{"compound": "Fe3TlGe2", "space_group": "P6/mmm", "method": "PBEsol", "remark": "not the ground state", "ΔH_f [eV atom⁻¹]": 0.0}
{"compound": "Hf2RhPd5", "space_group": "Pbam", "method": "r2SCAN", "ΔH_f [eV atom⁻¹]": -0.9}
{"compound": "CsTa2Se4", "space_group": "Pmm2", "method": "r2SCAN", "ΔH_f [eV atom⁻¹]": -1.1}
{"compound": "Al2NP", "space_group": "P3m1", "method": "LDA", "ΔH_f [eV atom⁻¹]": -0.8}